Computed values

We ran r²SCAN on In₅Co₂Y₄ in P2/m and found that its electrons per atom (filled shells, In 5p) is 2.2 and its band centre from the Fermi level (filled shells, In 5p) is -2.31 eV. When SnFe₂Br₈ in C2/m is calculated with r²SCAN+U+rVV10, the field gradient Vzz (Fe) is -3.51 ×10²¹ V/m², the field gradient's asymmetry (Fe) is 0.53, the field gradient Vzz (Sn) is -2.41 ×10²¹ V/m² and the field gradient's asymmetry (Sn) is 0.61.